First-principles data

Fe6BC (Pmc2_1) by DFT (r2SCAN) → states at the Fermi level 0.54 per eV per atom
Y2Sc2Sn2N (I4/mmm) by DFT (r2SCAN) → states at the Fermi level 0.55 per eV per atom
Sr2Rh3PdSb4 (P-4m2) by DFT (r2SCAN) → states at the Fermi level 0.51 per eV per atom
Ti3PdO (I4/mcm) by DFT (r2SCAN) → states at the Fermi level 0.67 per eV per atom
SrFeRhSi2 (I-4m2) by DFT (r2SCAN) → states at the Fermi level 0.39 per eV per atom
Ag2NiO3 (P-3m1) by r2SCAN+U → states at the Fermi level 0.37 per eV per atom
Sc5AuZn4 (P4/mmm) by DFT (r2SCAN) → states at the Fermi level 0.71 per eV per atom
RaGdB12 (P4/mmm) by DFT (r2SCAN) → states at the Fermi level 0.086 per eV per atom
Ra4AsBr4 (C2/m) by r2SCAN+rVV10 → states at the Fermi level 0.42 per eV per atom
Sr2Pd3Au (R-3m) by DFT (r2SCAN) → states at the Fermi level 0.40 per eV per atom
CaMg2In (F-43m) by DFT (r2SCAN) → states at the Fermi level 0.30 per eV per atom
bismuth phosphide (BiP) (C2/m) by r2SCAN+rVV10 → states at the Fermi level 0.22 per eV per atom
YCo4Sn2Ge4 (I-42m) by DFT (r2SCAN) → states at the Fermi level 0.36 per eV per atom
MnNiAs4 (P2/m) by DFT (r2SCAN) → states at the Fermi level 0.37 per eV per atom
Y3NbRu4 (P4/mmm) by DFT (r2SCAN) → states at the Fermi level 0.36 per eV per atom
Sr2AuZn3Sn4 (P-4m2) by DFT (r2SCAN) → states at the Fermi level 0.27 per eV per atom
Hf3Zr4Ti (Pmm2) by DFT (r2SCAN) → states at the Fermi level 1.08 per eV per atom
Ba2PdCu3Ge4 (P-4m2) by DFT (r2SCAN) → states at the Fermi level 0.48 per eV per atom
Sc3ZrTi (Amm2) by DFT (r2SCAN) → states at the Fermi level 0.87 per eV per atom
Zr5Al2C3 (R-3m) by DFT (r2SCAN) → states at the Fermi level 0.26 per eV per atom
Mg2Rh5B2Sb (P4/mbm) by DFT (r2SCAN) → states at the Fermi level 0.36 per eV per atom
Ti6RhC4 (Cmcm) by DFT (r2SCAN) → states at the Fermi level 0.31 per eV per atom
FeCoGa2 (P4/mmm) by DFT (r2SCAN) → states at the Fermi level 0.34 per eV per atom
MnCo3C (Pm-3m) by DFT (r2SCAN) → states at the Fermi level 0.46 per eV per atom
Rh4InBi12 (Im-3) by r2SCAN+rVV10 → states at the Fermi level 0.34 per eV per atom
CrMnFeGe (F-43m) by DFT (r2SCAN) → states at the Fermi level 0.62 per eV per atom
Nd5Co21B4 (P6/mmm) by DFT (r2SCAN) → states at the Fermi level 0.75 per eV per atom
CaAu2 (P6/mmm) by DFT (r2SCAN) → states at the Fermi level 0.31 per eV per atom
SrAu3In3 (Pmmn) by DFT (r2SCAN) → states at the Fermi level 0.34 per eV per atom
Gd2Ni2Sn (Cmmm) by DFT (r2SCAN) → states at the Fermi level 0.67 per eV per atom
V13Mn2 (P-1) by DFT (r2SCAN) → states at the Fermi level 1.14 per eV per atom
CuAl2-type iron distannide by DFT (r2SCAN) → states at the Fermi level 0.18 per eV per atom